DFT results

With r2SCAN with HSE06 band edges, we obtain for Pb3Cu on top of a-ZrO2 (remark: a learned potential made the glass; doubtful) a p-type SBH of 3.678 eV.
With r2SCAN+rVV10 with HSE06 band edges, we obtain for Fm-3m Pt(110) on P21/m Bi2In4S9(001) (remark: this method failed a lab check: a barrier's change between two metals on one substrate) a p-type SBH of 1.46 eV.